1. triclinic La$_{2}$B$_{4}$O$_{9}$ (space group P-1, #2), holes in the valence band: HSE06 + SOC (remark: The holes are so heavy that they may hop rather than move in bands, which the calculation assumes) Seebeck coefficient at 600 K and a carrier concentration of 1e+18 cm⁻³ 788 μV K⁻¹, Seebeck coefficient at 600 K and a carrier concentration of 1e+19 cm⁻³ 590 μV K⁻¹, Seebeck coefficient at 600 K and a carrier concentration of 1e+20 cm⁻³ 391 μV K⁻¹, Seebeck coefficient at 600 K and a carrier concentration of 1e+21 cm⁻³ 192 μV K⁻¹
2. Zr2Be17 (space group R-3m), electrons: r2SCAN + SOC (remark: The undoped crystal's own electrons and holes change the coefficient by 10 μV/K or more up to 10²¹ per cm³ at 300 K, up to 10²¹ at 600 K and up to 10²¹ at 900 K, and the second set's often at heavier doping and lower temperature too. Those values, of which some even have their sign reversed, hang on the overlap, and on giving electrons and holes the same relaxation time) Seebeck coefficient at 600 K and a carrier concentration of 1e+18 cm⁻³ 4 μV K⁻¹, Seebeck coefficient at 600 K and a carrier concentration of 1e+19 cm⁻³ 4 μV K⁻¹, Seebeck coefficient at 600 K and a carrier concentration of 1e+20 cm⁻³ 3 μV K⁻¹, Seebeck coefficient at 600 K and a carrier concentration of 1e+21 cm⁻³ 1 μV K⁻¹
3. monoclinic disodium disilicate (Na$_{2}$Si$_{2}$O$_{5}$) (space group P2$_{1}$/c, #14), holes in the valence band: HSE06 + SOC (remark: The holes are so heavy that they may hop rather than move in bands, which the calculation assumes) Seebeck coefficient at 600 K and a carrier concentration of 1e+18 cm⁻³ 838 μV K⁻¹, Seebeck coefficient at 600 K and a carrier concentration of 1e+19 cm⁻³ 640 μV K⁻¹, Seebeck coefficient at 600 K and a carrier concentration of 1e+20 cm⁻³ 441 μV K⁻¹, Seebeck coefficient at 600 K and a carrier concentration of 1e+21 cm⁻³ 242 μV K⁻¹
4. triclinic calcium pyrovanadate (Ca$_{2}$V$_{2}$O$_{7}$) (space group P-1, #2), holes in the valence band: HSE06 + SOC (remark: The holes are so heavy that they may hop rather than move in bands, which the calculation assumes) Seebeck coefficient at 600 K and a carrier concentration of 1e+18 cm⁻³ 781 μV K⁻¹, Seebeck coefficient at 600 K and a carrier concentration of 1e+19 cm⁻³ 583 μV K⁻¹, Seebeck coefficient at 600 K and a carrier concentration of 1e+20 cm⁻³ 385 μV K⁻¹, Seebeck coefficient at 600 K and a carrier concentration of 1e+21 cm⁻³ 192 μV K⁻¹